Computed values

r²SCAN + SOC run on Cs3Sc3SnS8 [R-3m] finished: VB spin splitting = 0.00 meV, linear-in-k valence-band spin-splitting parameter = 0.00 eV Å, conduction-band spin splitting Δ_c = 0.00 meV, conduction band spin splitting parameter α_c = 0.00 eV Å
r²SCAN + SOC run on CaHf(PO₄)₂ [Pnma] finished: VB spin splitting = 0.00 meV, linear-in-k valence-band spin-splitting parameter = 0.00 eV Å, conduction-band spin splitting Δ_c = 0.00 meV, conduction band spin splitting parameter α_c = 0.00 eV Å
r²SCAN + SOC run on KNbOBr₂Cl₂ [C2] finished: VB spin splitting = 36 meV, linear-in-k valence-band spin-splitting parameter = 0.34 eV Å, conduction-band spin splitting Δ_c = 4 meV
r²SCAN + SOC run on CaPS₄ [P-1] finished: VB spin splitting = 0.00 meV, linear-in-k valence-band spin-splitting parameter = 0.00 eV Å, conduction-band spin splitting Δ_c = 0.00 meV, conduction band spin splitting parameter α_c = 0.00 eV Å
r²SCAN + SOC run on RbCaInBr₆ [P-31c] finished: VB spin splitting = 0.00 meV, linear-in-k valence-band spin-splitting parameter = 0.00 eV Å, conduction-band spin splitting Δ_c = 0.00 meV, conduction band spin splitting parameter α_c = 0.00 eV Å
r²SCAN + SOC run on ScNbO4 [C2/m] finished: VB spin splitting = 0.00 meV, linear-in-k valence-band spin-splitting parameter = 0.00 eV Å, conduction-band spin splitting Δ_c = 0.00 meV, conduction band spin splitting parameter α_c = 0.00 eV Å
r²SCAN + SOC run on ordered Hg₀.₇₅Cd₀.₂₅F₂ [Pm-3m] finished: VB spin splitting = 0.00 meV, linear-in-k valence-band spin-splitting parameter = 0.00 eV Å, conduction-band spin splitting Δ_c = 0.00 meV, conduction band spin splitting parameter α_c = 0.00 eV Å
r²SCAN + SOC run on AgInO(SeO4) [C2/c] finished: VB spin splitting = 0.00 meV, linear-in-k valence-band spin-splitting parameter = 0.00 eV Å, conduction-band spin splitting Δ_c = 0.00 meV, conduction band spin splitting parameter α_c = 0.00 eV Å
r²SCAN + SOC run on Ba2YScTe5 [Cmc21] finished: VB spin splitting = 0.00 meV, linear-in-k valence-band spin-splitting parameter = 0.13 eV Å, conduction-band spin splitting Δ_c = 0.00 meV
r²SCAN + SOC run on Sc₃TaO₇ [C222₁] finished: VB spin splitting = 0.00 meV, conduction-band spin splitting Δ_c = 12 meV, conduction band spin splitting parameter α_c = 0.17 eV Å
r²SCAN + SOC run on MoTeSe [R3m] finished: VB spin splitting = 0.00 meV, linear-in-k valence-band spin-splitting parameter = 0.05 eV Å, conduction-band spin splitting Δ_c = 19 meV
r²SCAN + SOC run on CeRuH₆ [R-3m] finished: VB spin splitting = 0.00 meV, linear-in-k valence-band spin-splitting parameter = 0.00 eV Å, conduction-band spin splitting Δ_c = 0.00 meV, conduction band spin splitting parameter α_c = 0.00 eV Å
r²SCAN + SOC run on CsKAuP [P2₁/m] finished: VB spin splitting = 0.00 meV, linear-in-k valence-band spin-splitting parameter = 0.00 eV Å, conduction-band spin splitting Δ_c = 0.00 meV, conduction band spin splitting parameter α_c = 0.00 eV Å
r²SCAN + SOC run on LiAsO₂ (lithium metaarsenite) [P2₁/c] finished: VB spin splitting = 0.00 meV, linear-in-k valence-band spin-splitting parameter = 0.00 eV Å, conduction-band spin splitting Δ_c = 0.00 meV, conduction band spin splitting parameter α_c = 0.00 eV Å
r²SCAN + SOC run on ordered CsSe₀.₅S₀.₅ [P2₁/c] finished: VB spin splitting = 0.00 meV, linear-in-k valence-band spin-splitting parameter = 0.00 eV Å, conduction-band spin splitting Δ_c = 0.00 meV, conduction band spin splitting parameter α_c = 0.00 eV Å
r²SCAN + SOC run on CaBi2O3(TeO3) [R3] finished: VB spin splitting = 0.00 meV, conduction-band spin splitting Δ_c = 510 meV
r²SCAN + SOC run on PbMg(BO₃)₂ [R-3] finished: VB spin splitting = 0.00 meV, linear-in-k valence-band spin-splitting parameter = 0.00 eV Å, conduction-band spin splitting Δ_c = 0.00 meV, conduction band spin splitting parameter α_c = 0.00 eV Å
r²SCAN + SOC run on Bi₂ZnTiO₆ (bismuth zinc titanate) [P4mm] finished: VB spin splitting = 2 meV, linear-in-k valence-band spin-splitting parameter = 0.09 eV Å, conduction-band spin splitting Δ_c = 13 meV, conduction band spin splitting parameter α_c = 0.38 eV Å
r²SCAN + SOC run on Ba₄As₂Se [Fd-3m] finished: VB spin splitting = 0.00 meV, linear-in-k valence-band spin-splitting parameter = 0.00 eV Å, conduction-band spin splitting Δ_c = 0.00 meV, conduction band spin splitting parameter α_c = 0.00 eV Å
r²SCAN + SOC run on ordered Ba₀.₅Ca₀.₅S [P4/nmm] finished: VB spin splitting = 0.00 meV, linear-in-k valence-band spin-splitting parameter = 0.00 eV Å, conduction-band spin splitting Δ_c = 0.00 meV, conduction band spin splitting parameter α_c = 0.00 eV Å
r²SCAN + SOC run on CsHBrF [Pm] finished: VB spin splitting = 0.00 meV, linear-in-k valence-band spin-splitting parameter = 0.13 eV Å, conduction-band spin splitting Δ_c = 0.00 meV
r²SCAN + SOC run on Li₆SeBr₂Cl₂ [C2/m] finished: VB spin splitting = 0.00 meV, linear-in-k valence-band spin-splitting parameter = 0.00 eV Å, conduction-band spin splitting Δ_c = 0.00 meV, conduction band spin splitting parameter α_c = 0.00 eV Å
r²SCAN + SOC run on CuSbS2 [Pnma] finished: VB spin splitting = 0.00 meV, linear-in-k valence-band spin-splitting parameter = 0.00 eV Å, conduction-band spin splitting Δ_c = 0.00 meV, conduction band spin splitting parameter α_c = 0.00 eV Å
r²SCAN + SOC run on C₁₀H₁₆Br₄Se [C2/c] finished: VB spin splitting = 0.00 meV, linear-in-k valence-band spin-splitting parameter = 0.00 eV Å, conduction-band spin splitting Δ_c = 0.00 meV, conduction band spin splitting parameter α_c = 0.00 eV Å